NiZn3 (Fm-3m) | r2SCAN meta-GGA | magnetic moment per atom 0.00 μ_B/atom
BaPdSi2 (P4/nmm) | r2SCAN meta-GGA | magnetic moment per atom 0.00 μ_B/atom
cubic LiPdAuZn (No. 216) | r2SCAN meta-GGA | magnetic moment per atom 0.00 μ_B/atom
trigonal Na₂PtI₆ (No. 162) | r²SCAN+rVV10 | magnetic moment per atom 0.00 μ_B/atom
K2NiF4-type Ba₂RuO₄ | r2SCAN meta-GGA (remark: the magnetic order is undecided) | magnetic moment per atom 0.29 μ_B/atom
rhombohedral NaMnWCl₆ (No. 146) | r²SCAN+U | magnetic moment per atom 0.22 μ_B/atom
hexagonal (H₃O)PbI₃ (No. 173) | r2SCAN meta-GGA | magnetic moment per atom 0.00 μ_B/atom
monoclinic CoTeO₄ (No. 14) | r²SCAN+rVV10 | magnetic moment per atom 0.00 μ_B/atom
Tl6TeS2 (P31m) | r²SCAN+rVV10 | magnetic moment per atom 0.00 μ_B/atom
hexagonal HfTe₂ (No. 186) | r²SCAN+rVV10 | magnetic moment per atom 0.00 μ_B/atom
monoclinic Na₂MnO₃ (No. 12) | r2SCAN meta-GGA | magnetic moment per atom 0.00 μ_B/atom
tetragonal Ta₅GeB₂ (No. 140) | DFT (PBE) | magnetic moment per atom 0.00 μ_B/atom